DFT results

## MnCr2IrO8 (Cmmm)
HSE06 results
calculated band gap: 0.00 eV

## Nb3Mn (Immm)
r2SCAN results
net moment: 0.00 μB per atom

## Sr3La (P-6m2)
r2SCAN results
volume: 51.1 Å³ per atom

## wolframite-type MnMoO4 (P2/c), (010) surface, ending in 2 O over Mn, from the bulk band edges
r2SCAN+U results
surface electron affinity: 4.16 eV

## Cr3Si-type AlMo$_3$, Nb atom occupying an Al lattice site (NbAl), substituted fraction x = 1/8
optB88-vdW results
density of states within about 0.4 eV of the Fermi level: 0.514 states/eV per atom

## Cs5OBrCl2 (Immm)
r2SCAN with spin–orbit coupling results
valence spin splitting: 0.00 meV
valence spin splitting coefficient α: 0.00 eV Å
conduction spin splitting: 0.00 meV
conduction spin splitting coefficient α: 0.00 eV Å

## C49 HfSi2 (Cmcm), (010) surface
r2SCAN results
surface energy: 1.83 J/m²

## Hf$_5$Ru$_4$Sc (P4/mmm, no. 123)
r2SCAN results
plasma frequency: 2.38 eV
rms Fermi velocity: 3.60 ×10⁵ m/s
resistivity times mean free path: 34.7 ×10⁻¹⁶ Ω m²
lowest plasma frequency: 1.44 eV
highest plasma frequency: 2.73 eV
resistivity times mean free path along best axis: 27.3 ×10⁻¹⁶ Ω m²